At the r²SCAN with spin–orbit coupling level, holes in BaSr5S6 [C2/m] shows a maximum power factor per unit relaxation time (PF/τ) at 300 K of 14 ×10¹⁰ W/(m K² s), a maximum power factor per unit relaxation time (PF/τ) at 600 K of 37 ×10¹⁰ W/(m K² s) and a maximum power factor per unit relaxation time (PF/τ) at 900 K of 53 ×10¹⁰ W/(m K² s). At the r²SCAN with spin–orbit coupling level, hole-type charge carriers in delafossite CuN2Nb (remark: The undoped crystal's own electrons and holes change the coefficient by 10 μV/K or more up to 10¹⁸ per cm³ at 600 K and up to 10¹⁹ at 900 K, and the second set's often at heavier doping and lower temperature too. Those values hang on the gap, and on giving electrons and holes the same relaxation time. r2SCAN usually makes a gap too narrow. HSE06 gives these bands a gap of 1.12 eV) shows a maximum power factor per unit relaxation time (PF/τ) at 300 K of 28 ×10¹⁰ W/(m K² s), a maximum power factor per unit relaxation time (PF/τ) at 600 K of 65 ×10¹⁰ W/(m K² s) and a maximum power factor per unit relaxation time (PF/τ) at 900 K of 97 ×10¹⁰ W/(m K² s).